Calculated properties

| compound | symmetry | method | computed Eg^dir [eV] | computed SOC-corrected band gap [eV] |
|---|---|---|---|---|
| Ba₅B₃O₉Cl | C222₁ | DFT-HSE06 | 5.46 | 5.35 |